{"compound": "Pm-3m ScAl3(111) on R-3m Bi2GeTe4(0001)", "method": "r2SCAN+rVV10 with HSE06 band edges", "remark": "this method failed a lab check: a barrier's change between two metals on one substrate", "hole barrier [eV]": 0.805}
{"compound": "a-Al2O3 covered by crystalline W3TaN4, with 7 interfacial O atoms per nm²", "method": "r2SCAN with HSE06 band edges", "remark": "a learned potential made the glass; doubtful", "hole barrier [eV]": 2.718}
{"compound": "a-ZrO2 covered by crystalline TiZrN2, with 2 interfacial O atoms per nm²", "method": "r2SCAN with HSE06 band edges", "remark": "a learned potential made the glass; doubtful", "hole barrier [eV]": 3.751}
{"compound": "a-HfO2 covered by largely disordered Mg, with 2 interfacial O atoms per nm²", "method": "r2SCAN with HSE06 band edges", "remark": "a learned potential made the glass; doubtful", "hole barrier [eV]": 4.581}
{"compound": "a-ZrO2 covered by MnW", "method": "r2SCAN with HSE06 band edges", "remark": "a learned potential made the glass; doubtful", "hole barrier [eV]": 3.85}
{"compound": "hexagonal CuS(0001)/rhombohedral Bi2Se3(0001)", "method": "r2SCAN+rVV10 with HSE06 band edges", "remark": "this method failed a lab check: a barrier's change between two metals on one substrate", "hole barrier [eV]": 1.05}
{"compound": "a-HfO2 covered by PtRe", "method": "r2SCAN with HSE06 band edges", "remark": "a learned potential made the glass; doubtful", "hole barrier [eV]": 3.38}
{"compound": "a-ZrO2 covered by crystalline TaV", "method": "r2SCAN with HSE06 band edges", "remark": "a learned potential made the glass; doubtful", "hole barrier [eV]": 4.089}
{"compound": "Mg5Ga2 on β-Ga2O3(001)", "method": "r2SCAN with HSE06 band edges", "remark": "this method failed its lab check", "hole barrier [eV]": 4.32}
{"compound": "GaN/a-Al2Sn2O7 interface", "method": "r2SCAN with hybrid band edges", "remark": "a learned potential made the glass", "hole barrier [eV]": 1.279}
{"compound": "a-HfO2 covered by BaZr", "method": "r2SCAN with HSE06 band edges", "remark": "a learned potential made the glass; doubtful", "hole barrier [eV]": 4.585}
{"compound": "cubic Au(110)/rhombohedral TlBiS2(10-14)", "method": "r2SCAN+rVV10 with HSE06 band edges", "remark": "this method failed a lab check: a barrier's change between two metals on one substrate", "hole barrier [eV]": 0.812}
{"compound": "a-SiO2 covered by Al3Cd", "method": "r2SCAN with HSE06 band edges", "remark": "a learned potential made the glass; doubtful", "hole barrier [eV]": 5.249}
{"compound": "largely disordered TcY on amorphous ZrO2 with 2 O/nm² between them", "method": "r2SCAN with HSE06 band edges", "remark": "a learned potential made the glass; doubtful", "hole barrier [eV]": 4.353}
{"compound": "GaN/a-Dy2Mg2O5 interface", "method": "r2SCAN with hybrid band edges", "remark": "a learned potential made the glass; 4f levels left out", "hole barrier [eV]": 1.193}
{"compound": "a-Al2O3 covered by Mo3Os", "method": "r2SCAN with HSE06 band edges", "remark": "a learned potential made the glass; doubtful", "hole barrier [eV]": 4.448}
{"compound": "a-HfO2 covered by crystalline HfMoN2, with 4.5 interfacial O atoms per nm²", "method": "r2SCAN with HSE06 band edges", "remark": "a learned potential made the glass; doubtful", "hole barrier [eV]": 3.338}
{"compound": "P63/mmc RhTe(10-11) on C2/c Bi2Se3O10(11-1)", "method": "r2SCAN+rVV10 with HSE06 band edges", "remark": "this method failed a lab check: a barrier's change between two metals on one substrate", "hole barrier [eV]": 2.97}
{"compound": "a-HfO2 covered by LaTl", "method": "r2SCAN with HSE06 band edges", "remark": "a learned potential made the glass; doubtful", "hole barrier [eV]": 4.62}
{"compound": "GaN/a-GeSiO4 interface", "method": "r2SCAN with hybrid band edges", "remark": "a learned potential made the glass", "hole barrier [eV]": 2.99}
{"compound": "a-ZrO2 covered by OsTi", "method": "r2SCAN with HSE06 band edges", "remark": "a learned potential made the glass; doubtful", "hole barrier [eV]": 3.99}
{"compound": "4H-SiC/a-BeO interface", "method": "r2SCAN with hybrid band edges", "remark": "a learned potential made the glass", "hole barrier [eV]": 2.665}
{"compound": "a-HfO2 covered by crystalline ZrN, with 7 interfacial O atoms per nm²", "method": "r2SCAN with HSE06 band edges", "remark": "a learned potential made the glass; doubtful", "hole barrier [eV]": 3.481}
{"compound": "4H-SiC/a-TiO2 interface", "method": "r2SCAN with hybrid band edges", "remark": "a learned potential made the glass", "hole barrier [eV]": 1.799}
{"compound": "Zr3Ni on amorphous HfO2", "method": "r2SCAN with HSE06 band edges", "remark": "a learned potential made the glass; doubtful", "hole barrier [eV]": 4.373}
{"compound": "crystalline Ta3WN4 on amorphous Al2O3 with 7 O/nm² between them", "method": "r2SCAN with HSE06 band edges", "remark": "a learned potential made the glass; doubtful", "hole barrier [eV]": 3.016}
{"compound": "a-HfO2 covered by crystalline ScZr", "method": "r2SCAN with HSE06 band edges", "remark": "a learned potential made the glass; doubtful", "hole barrier [eV]": 4.499}
{"compound": "a-SiO2 covered by La3Ni", "method": "r2SCAN with HSE06 band edges", "remark": "a learned potential made the glass; doubtful", "hole barrier [eV]": 6.121}
{"compound": "Au3W on amorphous SiO2", "method": "r2SCAN with HSE06 band edges", "remark": "a learned potential made the glass; doubtful", "hole barrier [eV]": 4.45}
{"compound": "a-SiO2 covered by Pt3Sb", "method": "r2SCAN with HSE06 band edges", "remark": "a learned potential made the glass; doubtful", "hole barrier [eV]": 4.478}
{"compound": "GaAs(100)/a-SiO2 interface", "method": "r2SCAN with dielectric-dependent hybrid r2SCAN band edges", "remark": "a learned potential made the glass; not checked against measurements", "hole barrier [eV]": 4.62, "photoemission threshold [eV]": 5.05}
{"compound": "CoV on amorphous ZrO2", "method": "r2SCAN with HSE06 band edges", "remark": "a learned potential made the glass; doubtful", "hole barrier [eV]": 3.80}